According to r²SCAN+D3, glassy As51Sb9S40 (remark: a learned potential made the glass) has a calculated band gap excluding tail states of 1.704 eV.